Simulation summary

[r2SCAN+rVV10] SnCoNiCuS4 (P21): conventional cell volume (Z = 4) = 527.4 Å³
[r2SCAN+rVV10] TaTiTe4 (P63/mmc): unit cell volume = 326.8 Å³, number of formula units Z = 2, volume per atom = 27.23 Å³
[r2SCAN+U] FeTlO3 (Pnma): unit cell volume (Z = 4) = 229.0 Å³
[GGA-PBEsol] AlB2N3 (P3m1): volume of the conventional unit cell = 44.27 Å³, number of atoms in the cell = 6, volume per atom = 7.378 Å³
[PET-OMAD-S (machine-learned potential)] wulfenite (MoPbO4): unit cell volume = 353.5 Å³, number of formula units Z = 4
[PET-OMAD-S (machine-learned potential)] AlGa3AsP3 (R3m): cell volume V (hexagonal axes, 24 atoms) = 499.5 Å³, volume per atom = 20.81 Å³
[r2SCAN meta-GGA] VZrPbAgO6 (R3m): unit cell volume (hexagonal axes, 30 atoms) = 383.1 Å³, volume per atom = 12.77 Å³
[r2SCAN+rVV10] CdBaGeS4 (Fdd2): unit cell volume (Z = 32) = 5905 Å³
[EAM (force field)] AgTi (Pm-3m): conventional cell volume (Z = 1) = 35.75 Å³
[SevenNet-l3i5 (machine-learned potential)] YbNi2Si2 (I4/mmm): unit cell volume = 150.8 Å³, number of atoms in the cell = 10
[r2SCAN+rVV10] tetragonal TiCaO3: conventional cell volume (Z = 4) = 222.0 Å³, volume per atom = 11.10 Å³
[GFN1-xTB (tight binding)] SiGe (Cm): unit cell volume (24 atoms) = 554.1 Å³
[r2SCAN meta-GGA] KFe2P2O8 (R-3): cell volume V (hexagonal axes) = 511.7 Å³, number of atoms in the cell = 39
[r2SCAN meta-GGA] Hf2Sc2C3N (R-3m): cell volume V (hexagonal axes) = 295.4 Å³, number of formula units Z = 3
[r2SCAN+rVV10] Al6LiSb6I (Pmn21): conventional cell volume = 827.7 Å³, number of atoms in the cell = 28
[r2SCAN+rVV10] AgSbSe2 (P4/mmm): unit cell volume = 92.92 Å³, number of formula units Z = 1
[GGA-PBEsol] Ti2Pt3 (Cmcm): unit cell volume = 305.0 Å³, number of formula units Z = 4
[MACE-MPA-0 (machine-learned potential)] Y6CP2S3 (C2/m): unit-cell volume = 507.4 Å³, number of formula units Z = 2
[SCAN] Nb3Na2O6 (P63/mcm): cell volume V (Z = 2) = 260.7 Å³
[r2SCAN meta-GGA] CaTiGeO5 (C2/c): conventional cell volume = 386.9 Å³, number of formula units Z = 4
[Tersoff (force field)] GeSi3 (P-6m2): unit cell volume = 165.1 Å³, number of atoms in the cell = 8
[r2SCAN+rVV10] L10 GaMn (P4/mmm): conventional cell volume (2 atoms) = 27.84 Å³
[r2SCAN meta-GGA] Zn11Sc (I41/amd): cell volume = 713.8 Å³, number of formula units Z = 4
[SCAN+rVV10] LuNbN2 (P63/mmc): unit cell volume = 92.38 Å³, number of atoms in the cell = 8, volume per atom = 11.55 Å³